Q: What does r²SCAN+rVV10 give for K$_{3}$SbS$_{4}$ (#36)?
A: The cell volume V is 908.2 Å³, the number of atoms in the cell is 32 and the volume per atom is 28.38 Å³.

Task: estimate the r²SCAN+rVV10 result for Ti2RuZn (P4/mmm).
Answer: unit-cell volume 58.98 Å³ and number of atoms in the cell 4

Task: estimate the vdW-DF-cx result for Chevrel-phase TlMo$_{6}$S$_{8}$.
Answer: conventional cell volume (hexagonal axes, 45 atoms) 842.3 Å³ and volume per atom 18.72 Å³

Q: What does SevenNet-l3i5 (machine-learned potential) give for Sb$_{2}$V$_{2}$P$_{3}$Cl$_{3}$ (#25)?
A: The unit-cell volume (10 atoms) is 229.2 Å³.

Task: estimate the HSE06+D3 result for Cd3(OH)2Cl4 (P3m1).
Answer: conventional cell volume (Z = 1) 191.3 Å³ and volume per atom 17.39 Å³

Task: estimate the rigid-ion Morse (force field) result for ZnCa$_{2}$O$_{3}$ (#11).
Answer: unit cell volume 145.1 Å³ and number of atoms in the cell 12

Q: What does r²SCANh give for Mg15CdGa8P8N32 (P1)?
A: The unit cell volume (64 atoms) is 703.4 Å³.

Q: What does PET-OMAD-S (machine-learned potential) give for ScIn2GaN4 (Cm)?
A: The cell volume is 225.6 Å³ and the number of atoms in the cell is 16.